DFT results

When Na2DyMoO4(PO4) [Ibca] is calculated with HSE06 hybrid DFT (remark: 4f levels left out), the calculated band gap Eg is 5.76 eV. We ran HSE06 hybrid DFT on Zr2CN [Pnnm] and found that its calculated band gap Eg is 0.00 eV.